MnPbTeO6 [P312, #149] by PET-OMat-S (machine-learned potential) (remark: not the ground state) → unit cell volume 127.4 Å³, number of atoms in the cell 9
Al2RuFeO6 [R3] by GGA-PBEsol (remark: doubtful) → conventional cell volume (hexagonal axes) 280.8 Å³, number of atoms in the cell 30, volume per atom 9.359 Å³
SrLaNi3As3O [P4/nmm] by GGA-PBEsol → conventional cell volume 306.7 Å³, number of formula units Z 2
Li3TaS4 [Pmn2_1, #31] by r²SCAN → unit cell volume 288.2 Å³, number of formula units Z 2, volume per atom 18.01 Å³
CsAcTe2 [P6_3/mmc, #194] by PET-MAD-S 1.6 (machine-learned potential) → unit-cell volume 363.9 Å³, number of formula units Z 2
K3CoF6 [P-1, #2] by r²SCAN+U → volume of the conventional unit cell 758.0 Å³, number of atoms in the cell 50
LuYOsMg [F-43m] by GGA-PBEsol → conventional cell volume (Z = 4) 330.4 Å³
VS [Cmcm] by r²SCAN+D4 → conventional cell volume 124.2 Å³, number of atoms in the cell 8
CrMoC2 [R-3m, #166] by SevenNet-l3i5 (machine-learned potential) → conventional cell volume (hexagonal axes, Z = 3) 114.8 Å³
Tl2Se3 [C2/c, #15] by optB86b-vdW → cell volume V (20 atoms) 551.2 Å³
CaAl2C2 [P2/m, #10] by GGA-PBE → cell volume V 73.97 Å³, number of atoms in the cell 5
Ni5PbGe [P4/mmm] by HSE → unit cell volume (Z = 1) 91.98 Å³
GeAs2S5 [Pnna, #52] by r²SCAN+rVV10 → conventional cell volume 770.6 Å³, number of formula units Z 4
Heusler Ru2HfSn by r²SCAN → unit cell volume 262.6 Å³, number of atoms in the cell 16, volume per atom 16.41 Å³
CsK5P2 [P3m1, #156] by GGA-PBEsol → cell volume 287.0 Å³, number of formula units Z 1
HfPb4Ge5 [I-4, #82] by LAK → unit cell volume 673.3 Å³, number of formula units Z 2
rhombohedral S [R-3, #148] by vdW-DF2 → cell volume (hexagonal axes, 18 atoms) 478.3 Å³
ScInZn2Rh2O8 [C2/m] by vdW-DF2 → conventional cell volume 355.0 Å³, number of atoms in the cell 28
La2SiO5 [P21/c] by HSE → unit-cell volume 470.4 Å³, number of atoms in the cell 32
ReMoS2Se2 [C2/m, #12] by PBE+D3(BJ) → volume of the unit cell 433.7 Å³, number of atoms in the cell 24
Zr2GeSiO8 [Pm, #6] by rigid-ion Morse (force field) → cell volume (12 atoms) 129.9 Å³
WO2Cl2 [Cc] by r²SCAN+rVV10 → conventional cell volume 412.2 Å³, number of formula units Z 4, volume per atom 20.61 Å³
Rh2CoPb [I4/mmm, #139] by SevenNet-l3i5 (machine-learned potential) → conventional cell volume (Z = 2) 125.6 Å³, volume per atom 15.70 Å³
Mo7Tc2Pb [Cmcm, #63] by GGA-PBEsol → volume of the conventional unit cell (Z = 4) 654.0 Å³
CsKNa2Se2 [P4mm, #99] by r²SCAN → unit cell volume 189.6 Å³, number of formula units Z 1, volume per atom 31.60 Å³
K3Pd2F12 [P-4m2, #115] by r²SCAN → conventional cell volume 278.5 Å³, number of formula units Z 1, volume per atom 16.38 Å³
AcCuGe [P63/mmc] by r²SCAN → unit cell volume 143.9 Å³, number of atoms in the cell 6, volume per atom 23.99 Å³
Sb2S2Te [Cm, #8] by rVV10 → unit-cell volume 278.0 Å³, number of atoms in the cell 10
BaPtS2 [Cmcm, #63] by r²SCAN+rVV10 → volume of the conventional unit cell (16 atoms) 407.0 Å³
AgAlTi2O6 [C2/m, #12] by r²SCAN → cell volume (Z = 8) 870.4 Å³
Au2Al [I4/mcm, #140] by SevenNet-0 (machine-learned potential) → unit-cell volume (Z = 4) 223.7 Å³, volume per atom 18.64 Å³
GdScO3 [P6_3/mmc, #194] by r²SCAN → unit cell volume (Z = 2) 138.8 Å³